Within r2SCAN meta-GGA, S substituting for Ge at the NiGe(010)/Ge(001) interface (1.55×10¹⁴ per cm²) (remark: the Fermi level reaches a band edge; an idealized interface; this method failed its lab check) is found to have a change in the conduction-band Schottky barrier with dopant segregation (doped − undoped) of 0.01 eV. Bi_Ge or Bi_Si substitutional defect at the PtSi(110)/Si0.5Ge0.5(111) interface (1.25×10¹⁴ per cm²) was studied in r2SCAN meta-GGA (remark: the Fermi level reaches a band edge; a lone dopant may differ; an idealized interface; this method failed its lab check), where its change in the conduction-band Schottky barrier with dopant segregation (doped − undoped) equals -0.06 eV. Pt in place of Ni at the interface of NiGe(101) on Ge(111) (1.79×10¹⁴ per cm²) was studied in HSE06 hybrid DFT (remark: a coarse k-mesh; an idealized interface; the same calculation in r2SCAN failed its lab check), where its change in the conduction-band Schottky barrier with dopant segregation (doped − undoped) equals -0.03 eV. C in place of As at the interface of TiN(001) on In0.5Ga0.5As(001) (1.44×10¹⁴ per cm²) was studied in HSE06 hybrid DFT (remark: the Fermi level reaches a band edge; a coarse k-mesh; an idealized interface; the same calculation in r2SCAN failed its lab check on Si and Ge), where its change in the conduction-band Schottky barrier with dopant segregation (doped − undoped) equals 0.84 eV.